Simulation summary

Compound; Space group; System; Functional; Result
V6SnAs; Pm-3; -; r2SCAN; bulk modulus 189 GPa
Fm-3m Al(110) on F-43m GaN(110); -; -; r²SCAN+rVV10; "shortest distance across 1.86 Å; interface dipole -0.336 eV"
hexagonal gallium nitride; -; In_Ga–In_Ga center; r2SCAN; binding energy (positive if they attract) (In_Ga(0) + In_Ga(0) → In_Ga–In_Ga(0)) -0.06 eV
MgBeSi2P4; I-4; -; HSE06; calculated least direct gap 1.96 eV
Sr4MnP4; P4_2/nmc; -; r²SCAN+rVV10; "magnetisation 0.14 T; spin polarisation at Fermi level 100 %"
Sr4Pt4Si; P4_2/n; -; r2SCAN; resistivity times mean free path along worst axis 32.2 ×10⁻¹⁶ Ω m²
C6H12N2S4; P-1; -; r²SCAN+D3(BJ); "lattice constant a 5.691 Å; lattice constant b 6.500 Å; lattice constant c 7.527 Å; density 1.592 g/cm³; mean distance to the nearest neighbour 1.204 Å; shortest distance from H to its first shell of neighbours 1.030 Å"
LaNi2Al5; Immm; -; r2SCAN; "electrons per atom (filled shells, La 5d) 2.2; band centre from the Fermi level (filled shells, La 5d) -2.40 eV; electrons per atom (filled shells, La 4f) 0.2; band centre from the Fermi level (filled shells, La 4f) -1.56 eV; electrons per atom (filled shells, Ni 3d) 8.9; band centre from the Fermi level (filled shells, Ni 3d) -2.45 eV"
Pb2Sn2Se3Te; P4mm; -; PBEsol; volume 28.9 Å³ per atom
BiOS; I4/mmm; (101) surface plane, outermost layer Bi, subsurface O, from the bulk band edges; HSE06; surface ionization energy 4.39 eV
YRu2Ge2; I4/mmm; As substituting for Ge, 1 in 10; r2SCAN; substitution energy -0.52 eV
In4SbSe3; I4/mmm; (100) surface plane, 8.8 Å film; HSE06; work function 4.25 eV